DFT results

CaNi2Ga2 (P4/nmm), (100) surface, 6.2 Å film
functional: HSE06 hybrid DFT
DOS within ~0.2 eV of E_F: 0.359 states/eV per atom

(001)-oriented cubic Al2Zr3O surface (No. 213), t_film = 7.3 Å
functional: DFT (PBEsol)
DOS within ~0.2 eV of E_F: 0.695 states/eV per atom

Zr6GaN (R-3)
functional: DFT-LDA
DOS within ~0.2 eV of E_F: 0.961 states/eV per atom

ZnNiRh4, (100) slab, ~13 Å thick, indexed on the ordered crystal's axes, outermost Ni replaced by Pt
functional: HSE12s
DOS within ~0.2 eV of E_F: 0.694 states/eV per atom

trigonal Bi4In2CuAu (No. 156), (0001) in-plane biaxial strain of -1%
functional: N12
DOS within ~0.2 eV of E_F: 0.482 states/eV per atom

trigonal Mn6N (No. 162)
functional: DFT (PBEsol)
DOS within ~0.2 eV of E_F: 1.055 states/eV per atom
Hill-averaged shear modulus G_H: 162.2 GPa
Young's modulus (Voigt–Reuss–Hill average): 414.9 GPa
elastic tensor component C11: 527.2 GPa
elastic tensor component C12: 196.2 GPa
elastic tensor component C13: 214.6 GPa

tetragonal SnPt2Pu2 (No. 127)
functional: LDA (VWN)
DOS within ~0.2 eV of E_F: 3.065 states/eV per atom
spin polarisation near the Fermi level: 86.90 %
maximum spin magnetic moment on a single atom: 4.756 μ_B

MnCo3Fe2Ni2 (P-4m2), on the lattice of MnCo3Pt2Ni2
functional: MS-B86bl
DOS within ~0.2 eV of E_F: 0.656 states/eV per atom
spin polarisation near the Fermi level: -51.47 %
maximum spin magnetic moment on a single atom: 3.610 μ_B